First-principles data

Ti6InAlC2 in P4/mmm by r²SCAN => conventional cell volume 147.9 Å³, number of formula units Z 1
rhombohedral CuMgS₃Sc in R3m by r²SCAN => volume of the conventional unit cell (hexagonal axes) 327.6 Å³, number of atoms in the cell 18, volume per atom 18.20 Å³
tetragonal Bi₂O₆Pb in P4₂/mnm by HSE06 => unit cell volume (18 atoms) 265.7 Å³
monoclinic B₃Ba₂F₅O₄ in P2₁ by r²SCAN => unit cell volume (28 atoms) 328.2 Å³
triclinic C₁₃H₁₃AgN₄O₃S in P1̄ by r2SCAN+rVV10 => unit-cell volume (70 atoms) 688.1 Å³, volume per atom 9.830 Å³
tetragonal MoSi₈VW₂ in P4/mmm by GGA-PBE => volume of the conventional unit cell (12 atoms) 161.1 Å³
tetragonal Al₂CuSe₄ in P4̄2m by r²SCAN => unit-cell volume 163.7 Å³, number of formula units Z 1
cubic Cu₃Ga₂O₁₂W₂ in Pn3̄ by r2SCAN+U => unit cell volume (38 atoms) 398.2 Å³
OsRuRh8 in P2/m by GGA-PBEsol => unit cell volume 135.3 Å³, number of formula units Z 1, volume per atom 13.53 Å³
monoclinic C₁₈H₂₂I₂N₂O₇ in C2 by r2SCAN+rVV10 => unit-cell volume (Z = 2) 1035 Å³
rhombohedral As₃Cd₂KMg₂ in R3̄m by r²SCAN => cell volume V (hexagonal axes, 24 atoms) 615.9 Å³, volume per atom 25.66 Å³
LaPd2Sb2 in P4/nmm by r2SCAN+rVV10 => unit cell volume (10 atoms) 226.7 Å³